Computed values

1. DyPdIn (P-62m), (11-21) surface: DFT-r2SCAN (remark: on the PdIn side of (11−21), nearest to In and Pd) energy of dissociatively adsorbed CH4 with adjacent fragments, using the r²SCAN functional 0.34 eV